Computed values

ZrVSiN [#160]; MACE-MPA-0 (machine-learned potential); cell volume V (hexagonal axes) 163.6 Å³; number of atoms in the cell 12
Hf3SnO8 [#65]; GGA-PBEsol; cell volume V (24 atoms) 255.8 Å³
CuSnO2 [P4mm]; rev-vdW-DF2; cell volume V (Z = 1) 64.34 Å³
MgCd2Zn3O6 [#156]; PET-OMat-S (machine-learned potential); cell volume V (Z = 1) 165.9 Å³; volume per atom 13.82 Å³